Calculated properties

## half-Heusler GdPdBi, (110) slab
r²SCAN results
surface energy: 1.10 J m-2

## Fe₉Zn [R-3m], (01-18) slab
r²SCAN results
surface energy: 2.32 J m-2